Calculated properties

Compound & Symmetry & Theory & Result \\
\hline
triclinic Al$_5$GaAs$_5$Se & P1, triclinic & r2SCAN meta-GGA & volume of the conventional unit cell 222.4 Å³; number of atoms in the cell 12; volume per atom 18.53 Å³ \\
Sn3PbSe2Te2 & Fmm2 & DFT (PBEsol) & volume of the conventional unit cell 952.9 Å³; number of formula units Z 4 \\
Pt9Sn2Bi & P4/mmm & r2SCAN meta-GGA & volume of the conventional unit cell (Z = 1) 201.2 Å³ \\
orthorhombic EuB$_2$O$_3$F$_2$ & Pmn2$_1$, orthorhombic & r2SCAN meta-GGA & volume of the conventional unit cell 156.0 Å³; number of formula units Z 2 \\
tetragonal HgZnS$_2$ & I$\bar{4}$2d, tetragonal & Stillinger-Weber (force field) & volume of the conventional unit cell 357.4 Å³; number of formula units Z 4 \\
monoclinic Ba$_2$Pd$_2$Ag & C2/c, monoclinic & DFT-LDA & volume of the conventional unit cell (Z = 4) 492.1 Å³ \\
orthorhombic Zr$_6$FeCo$_5$ & Cmmm, orthorhombic & r2SCAN meta-GGA & volume of the conventional unit cell (Z = 2) 395.3 Å³ \\
orthorhombic V$_6$Mo$_3$Ti$_2$Cr & Immm, orthorhombic & HSE06 hybrid DFT & volume of the conventional unit cell 337.3 Å³; number of formula units Z 2 \\
orthorhombic CoRu$_2$ & Cmcm, orthorhombic & DFT (PBEsol) & volume of the conventional unit cell (12 atoms) 147.6 Å³ \\
cubic Ni$_4$H & P$\bar{4}$3m, cubic & r2SCAN meta-GGA & volume of the conventional unit cell 45.45 Å³; number of atoms in the cell 5; volume per atom 9.090 Å³ \\
Sc2RuAl & Fm-3m & DFT (PBEsol) & volume of the conventional unit cell (16 atoms) 276.4 Å³ \\
orthorhombic PtNi$_5$Si$_6$ & Pmm2, orthorhombic & HSE06 hybrid DFT & volume of the conventional unit cell 142.7 Å³; number of atoms in the cell 12 \\
Zr2GeSiO8 & I-4 & MACE-MPA-0+D3(BJ) (machine-learned potential) & volume of the conventional unit cell 249.7 Å³; number of formula units Z 2 \\
monoclinic Y$_3$Ni$_3$Ga$_8$ & Cm, monoclinic & r2SCAN meta-GGA & volume of the conventional unit cell (Z = 2) 481.0 Å³ \\
trigonal CsLuTe$_2$ & P$\bar{3}$m1, trigonal & r²SCAN+rVV10 & volume of the conventional unit cell (Z = 1) 150.9 Å³ \\
tetragonal TiMnCo$_4$Zn$_2$ & P4/mmm, tetragonal & DFT (PBEsol) & volume of the conventional unit cell (8 atoms) 90.72 Å³ \\